Calculated properties

At the r2SCAN+rVV10 level, amorphous Si38H35C27 at 2.136 g/cm³ (remark: a learned potential made the glass; the alloy has partly unmixed) shows a harmonic heat capacity (100 K) of 0.229 J/(g K), a harmonic heat capacity (150 K) of 0.411 J/(g K), a harmonic heat capacity (200 K) of 0.584 J/(g K), a harmonic heat capacity (250 K) of 0.741 J/(g K), a harmonic heat capacity (300 K) of 0.876 J/(g K) and a harmonic heat capacity (400 K) of 1.08 J/(g K).
According to r2SCAN+rVV10, amorphous silicon calcium oxynitride (Ca/(Si+Ca) = 0.06, N/(N+O) = 0.52) (remark: a learned potential made the glass) has a harmonic heat capacity (500 K) of 0.951 J/(g K) and a harmonic heat capacity (600 K) of 1.02 J/(g K).
At the r2SCAN+rVV10 level, amorphous La95Sc5 oxynitride with 19% N (remark: a learned potential made the glass) shows a harmonic heat capacity (100 K) of 0.176 J/(g K), a harmonic heat capacity (150 K) of 0.242 J/(g K), a harmonic heat capacity (200 K) of 0.284 J/(g K), a harmonic heat capacity (250 K) of 0.311 J/(g K), a harmonic heat capacity (300 K) of 0.329 J/(g K) and a harmonic heat capacity (400 K) of 0.349 J/(g K).
According to r2SCAN+rVV10, amorphous silicon oxynitride (N/(N+O) = 0.9) (remark: a learned potential made the glass) has a harmonic heat capacity (500 K) of 0.955 J/(g K) and a harmonic heat capacity (600 K) of 1.03 J/(g K).
At the r2SCAN meta-GGA level, Fe0.63Ni0.23Nb0.14 metallic glass (remark: a learned potential made the glass; some cells are partly ordered) shows a harmonic heat capacity (100 K) of 0.229 J/(g K), a harmonic heat capacity (150 K) of 0.305 J/(g K), a harmonic heat capacity (200 K) of 0.342 J/(g K), a harmonic heat capacity (250 K) of 0.363 J/(g K), a harmonic heat capacity (300 K) of 0.374 J/(g K) and a harmonic heat capacity (400 K) of 0.387 J/(g K).
At the r2SCAN meta-GGA level, amorphous Fe68B16Nb16 (remark: a learned potential made the glass) shows a harmonic heat capacity (500 K) of 0.434 J/(g K) and a harmonic heat capacity (600 K) of 0.441 J/(g K).
According to r2SCAN meta-GGA, a-W–Si–N (50 at.% W, 20 at.% Si and 30 at.% N) (remark: a learned potential made the glass) has a harmonic heat capacity (100 K) of 0.105 J/(g K), a harmonic heat capacity (150 K) of 0.141 J/(g K), a harmonic heat capacity (200 K) of 0.167 J/(g K), a harmonic heat capacity (250 K) of 0.185 J/(g K), a harmonic heat capacity (300 K) of 0.198 J/(g K) and a harmonic heat capacity (400 K) of 0.215 J/(g K).
At the r2SCAN+rVV10 level, a-B-H-N (29 at.% H and 7 at.% N, balance B, 2.025 g/cc) (remark: a learned potential made the glass) shows a harmonic heat capacity (100 K) of 0.182 J/(g K), a harmonic heat capacity (150 K) of 0.404 J/(g K), a harmonic heat capacity (200 K) of 0.668 J/(g K), a harmonic heat capacity (250 K) of 0.938 J/(g K), a harmonic heat capacity (300 K) of 1.19 J/(g K) and a harmonic heat capacity (400 K) of 1.60 J/(g K).
According to r2SCAN+rVV10, a-Sn0.29In0.28Al0.25Zn0.18O1.555 (remark: a learned potential made the glass) has a harmonic heat capacity (100 K) of 0.178 J/(g K), a harmonic heat capacity (150 K) of 0.266 J/(g K), a harmonic heat capacity (200 K) of 0.337 J/(g K), a harmonic heat capacity (250 K) of 0.391 J/(g K), a harmonic heat capacity (300 K) of 0.431 J/(g K) and a harmonic heat capacity (400 K) of 0.483 J/(g K).
At the r2SCAN meta-GGA level, Ni0.34Zr0.25Ti0.24P0.17 metallic glass (remark: a learned potential made the glass) shows a harmonic heat capacity (100 K) of 0.233 J/(g K), a harmonic heat capacity (150 K) of 0.310 J/(g K), a harmonic heat capacity (200 K) of 0.349 J/(g K), a harmonic heat capacity (250 K) of 0.371 J/(g K), a harmonic heat capacity (300 K) of 0.385 J/(g K) and a harmonic heat capacity (400 K) of 0.399 J/(g K).
At the r2SCAN+rVV10 level, amorphous silicon boron oxynitride (B/(Si+B) = 0.38, N/(N+O) = 0.3) (remark: a learned potential made the glass; the cells have voids) shows a harmonic heat capacity (500 K) of 1.05 J/(g K) and a harmonic heat capacity (600 K) of 1.13 J/(g K).
According to r2SCAN+rVV10, a-Hf0.74Sr0.26O1.74 (remark: a learned potential made the glass) has a harmonic heat capacity (100 K) of 0.133 J/(g K), a harmonic heat capacity (150 K) of 0.191 J/(g K), a harmonic heat capacity (200 K) of 0.236 J/(g K), a harmonic heat capacity (250 K) of 0.268 J/(g K), a harmonic heat capacity (300 K) of 0.292 J/(g K) and a harmonic heat capacity (400 K) of 0.322 J/(g K).
At the r2SCAN+rVV10 level, a-In0.9Mg0.1O1.45 (remark: a learned potential made the glass) shows a harmonic heat capacity (500 K) of 0.433 J/(g K) and a harmonic heat capacity (600 K) of 0.444 J/(g K).
At the r2SCAN+rVV10 level, a-In0.57Hf0.24Zn0.12Ga0.07O1.56 (remark: a learned potential made the glass) shows a harmonic heat capacity (500 K) of 0.397 J/(g K) and a harmonic heat capacity (600 K) of 0.409 J/(g K).
According to r2SCAN meta-GGA, Fe0.73Cr0.1B0.17 metallic glass (remark: a learned potential made the glass) has a harmonic heat capacity (100 K) of 0.238 J/(g K), a harmonic heat capacity (150 K) of 0.337 J/(g K), a harmonic heat capacity (200 K) of 0.395 J/(g K), a harmonic heat capacity (250 K) of 0.430 J/(g K), a harmonic heat capacity (300 K) of 0.453 J/(g K) and a harmonic heat capacity (400 K) of 0.479 J/(g K).
At the r2SCAN+rVV10 level, a-Al0.56P0.24Si0.13La0.07O1.805 (remark: a learned potential made the glass) shows a harmonic heat capacity (500 K) of 0.873 J/(g K) and a harmonic heat capacity (600 K) of 0.924 J/(g K).
At the r2SCAN+rVV10 level, amorphous Si33Te67 (remark: a learned potential made the glass) shows a harmonic heat capacity (100 K) of 0.173 J/(g K), a harmonic heat capacity (150 K) of 0.204 J/(g K), a harmonic heat capacity (200 K) of 0.224 J/(g K), a harmonic heat capacity (250 K) of 0.236 J/(g K), a harmonic heat capacity (300 K) of 0.243 J/(g K) and a harmonic heat capacity (400 K) of 0.251 J/(g K).
According to r2SCAN+rVV10, amorphous B46H29C15N10 at 1.851 g/cm³ (remark: a learned potential made the glass) has a harmonic heat capacity (100 K) of 0.224 J/(g K), a harmonic heat capacity (150 K) of 0.440 J/(g K), a harmonic heat capacity (200 K) of 0.677 J/(g K), a harmonic heat capacity (250 K) of 0.913 J/(g K), a harmonic heat capacity (300 K) of 1.14 J/(g K) and a harmonic heat capacity (400 K) of 1.51 J/(g K).
According to r2SCAN meta-GGA, Zr0.61Si0.39 metallic glass (remark: a learned potential made the glass) has a harmonic heat capacity (100 K) of 0.202 J/(g K), a harmonic heat capacity (150 K) of 0.270 J/(g K), a harmonic heat capacity (200 K) of 0.307 J/(g K), a harmonic heat capacity (250 K) of 0.328 J/(g K), a harmonic heat capacity (300 K) of 0.341 J/(g K) and a harmonic heat capacity (400 K) of 0.355 J/(g K).
According to r2SCAN+rVV10, amorphous La72Sr28 oxide (remark: a learned potential made the glass) has a harmonic heat capacity (500 K) of 0.382 J/(g K) and a harmonic heat capacity (600 K) of 0.388 J/(g K).
At the r2SCAN+rVV10 level, a-Hf0.71Al0.19Zr0.1O1.905 (remark: a learned potential made the glass) shows a harmonic heat capacity (100 K) of 0.125 J/(g K), a harmonic heat capacity (150 K) of 0.189 J/(g K), a harmonic heat capacity (200 K) of 0.242 J/(g K), a harmonic heat capacity (250 K) of 0.282 J/(g K), a harmonic heat capacity (300 K) of 0.312 J/(g K) and a harmonic heat capacity (400 K) of 0.350 J/(g K).
According to r2SCAN meta-GGA, Ca0.59Zr0.2Ti0.16P0.05 metallic glass (remark: a learned potential made the glass; the alloy has partly unmixed) has a harmonic heat capacity (500 K) of 0.481 J/(g K) and a harmonic heat capacity (600 K) of 0.483 J/(g K).
At the r2SCAN+rVV10 level, a-Si0.95Ge0.05O2 (remark: a learned potential made the glass; the cells have voids) shows a harmonic heat capacity (500 K) of 0.938 J/(g K) and a harmonic heat capacity (600 K) of 1.00 J/(g K).
At the r2SCAN+rVV10 level, a-Si0.73Al0.15Sr0.12O1.805 (remark: a learned potential made the glass) shows a harmonic heat capacity (500 K) of 0.873 J/(g K) and a harmonic heat capacity (600 K) of 0.927 J/(g K).
At the r2SCAN+rVV10 level, a-Sn0.76Mg0.19Ga0.05O1.79 (remark: a learned potential made the glass) shows a harmonic heat capacity (100 K) of 0.165 J/(g K), a harmonic heat capacity (150 K) of 0.252 J/(g K), a harmonic heat capacity (200 K) of 0.321 J/(g K), a harmonic heat capacity (250 K) of 0.373 J/(g K), a harmonic heat capacity (300 K) of 0.411 J/(g K) and a harmonic heat capacity (400 K) of 0.460 J/(g K).
At the r2SCAN+rVV10 level, a-As–Se (40 at.% As and 60 at.% Se) (remark: a learned potential made the glass) shows a harmonic heat capacity (500 K) of 0.317 J/(g K) and a harmonic heat capacity (600 K) of 0.318 J/(g K).
At the r2SCAN+rVV10 level, amorphous Ti37La36Hf27 oxide (remark: a learned potential made the glass) shows a harmonic heat capacity (100 K) of 0.161 J/(g K), a harmonic heat capacity (150 K) of 0.240 J/(g K), a harmonic heat capacity (200 K) of 0.300 J/(g K), a harmonic heat capacity (250 K) of 0.343 J/(g K), a harmonic heat capacity (300 K) of 0.375 J/(g K) and a harmonic heat capacity (400 K) of 0.414 J/(g K).
According to r2SCAN+rVV10, a-In0.13Ge0.47Te0.4 (remark: a learned potential made the glass) has a harmonic heat capacity (500 K) of 0.246 J/(g K) and a harmonic heat capacity (600 K) of 0.247 J/(g K).
At the r2SCAN+rVV10 level, a-Hf0.51Al0.2Y0.15La0.14O1.755 (remark: a learned potential made the glass) shows a harmonic heat capacity (100 K) of 0.139 J/(g K), a harmonic heat capacity (150 K) of 0.207 J/(g K), a harmonic heat capacity (200 K) of 0.261 J/(g K), a harmonic heat capacity (250 K) of 0.301 J/(g K), a harmonic heat capacity (300 K) of 0.330 J/(g K) and a harmonic heat capacity (400 K) of 0.368 J/(g K).
According to r2SCAN+rVV10, a-Si0.38B0.34Al0.28O1.69 (remark: a learned potential made the glass; the cells have voids) has a harmonic heat capacity (100 K) of 0.288 J/(g K), a harmonic heat capacity (150 K) of 0.445 J/(g K), a harmonic heat capacity (200 K) of 0.580 J/(g K), a harmonic heat capacity (250 K) of 0.696 J/(g K), a harmonic heat capacity (300 K) of 0.794 J/(g K) and a harmonic heat capacity (400 K) of 0.946 J/(g K).
According to r2SCAN+rVV10, glassy (Al<sub>2</sub>O<sub>3</sub>)<sub>0.65</sub>(P<sub>2</sub>O<sub>5</sub>)<sub>0.24</sub>(B<sub>2</sub>O<sub>3</sub>)<sub>0.11</sub> (remark: a learned potential made the glass) has a harmonic heat capacity (100 K) of 0.254 J/(g K), a harmonic heat capacity (150 K) of 0.415 J/(g K), a harmonic heat capacity (200 K) of 0.556 J/(g K), a harmonic heat capacity (250 K) of 0.673 J/(g K), a harmonic heat capacity (300 K) of 0.770 J/(g K) and a harmonic heat capacity (400 K) of 0.912 J/(g K).
According to r2SCAN meta-GGA, Co0.71B0.29 metallic glass (remark: a learned potential made the glass) has a harmonic heat capacity (500 K) of 0.515 J/(g K) and a harmonic heat capacity (600 K) of 0.526 J/(g K).